Crystal & Symmetry & Case & Theory & Remark & Result \\
\hline
SnAgCsCl$_{6}$ & P312 & +4.5% shear deformation between [11$\bar{2}$0] and [1$\bar{1}$00] & DFT (PBEsol) & without LO-TO splitting & top zone-centre optical mode 291 cm^-1 \\
massicot (plumbous oxide) & - & p-type carriers & r2SCAN + spin-orbit coupling & - & S at carrier concentration 1e+18 cm⁻³ and T = 300 K 753 μV K⁻¹; S at carrier concentration 1e+19 cm⁻³ and T = 300 K 555 μV K⁻¹; S at carrier concentration 1e+20 cm⁻³ and T = 300 K 357 μV K⁻¹; S at carrier concentration 1e+21 cm⁻³ and T = 300 K 164 μV K⁻¹ \\
CuNi & Pmmn & - & r2SCAN meta-GGA & - & absolute value of the nuclear quadrupole coupling constant of copper 2.72 MHz; highest NQR transition frequency for Cu 1.45 MHz \\
AuPtNi & I4mm & - & r2SCAN meta-GGA & - & Ni–Pt nearest-neighbor distance 2.57 Å; Ni–Au nearest-neighbor distance 2.69 Å \\
SnRhAgS$_{3}$ & Cmcm & - & r2SCAN meta-GGA & - & total solar absorptance of an opaque surface 62 %; light transmittance τ$_{v}$ of a 10 nm layer 37 %; spectral width of the hyperbolic regime 0.00 eV; ⟨ε$_{2}$^inter⟩ (800–2500 nm) 8.0 \\
Ir$_{3}$Ru$_{3}$MoTi & P4mm & - & PET-OMat-S (machine-learned potential) & - & formation enthalpy -0.3 eV/atom \\
Hf4InAlC2 & P-6m2 & - & r2SCAN meta-GGA & - & 5d orbital population per Hf atom (occupied states) 2.9; E$_{F}$-referenced center of mass of the occupied Hf 5d partial DOS -2.71 eV; 5s orbital population per In atom (occupied states) 1.1; E$_{F}$-referenced center of mass of the occupied In 5s partial DOS -5.46 eV; 5p orbital population per In atom (occupied states) 2.3; E$_{F}$-referenced center of mass of the occupied In 5p partial DOS -2.63 eV \\
a-Al$_{3}$NO$_{3}$ & - & H$_{\mathrm{i}}$, site-averaged & HSE06 hybrid DFT & this method failed its lab check in oxides; a learned potential made the glass & trap level E$_{t}$ − E$_{v}$ (+/-) 3.19 eV; trap depth E$_{c}$ − E$_{t}$ (+/-) 1.38 eV \\
Cu3VTe2Se2 & Cmm2 & - & r2SCAN meta-GGA & - & RMS atomic displacement (Cu, a axis, 298 K) 0.116 Å; RMS atomic displacement (Cu, b axis, 298 K) 0.119 Å; 298 K rms displacement ⟨u_c²⟩^(1/2) of copper atoms 0.118 Å; RMS atomic displacement (V, a axis, 298 K) 0.085 Å; RMS atomic displacement (V, b axis, 298 K) 0.088 Å; 298 K rms displacement ⟨u_c²⟩^(1/2) of vanadium atoms 0.088 Å \\
Ra2MnThO6 & Fm-3m & - & HSE06 hybrid DFT & - & largest sphere-integrated Mn moment magnitude 2.74 μB \\
Mg$_{16}$Ca$_{7}$GeF$_{48}$ & C2 & (11$\bar{1}$) slab & r2SCAN meta-GGA & - & surface energy 0.7 J/m2 \\
HfCu2P2 & P-3m1 & - & r2SCAN meta-GGA & - & DOS at E$_{F}$ 0.10 per eV per atom \\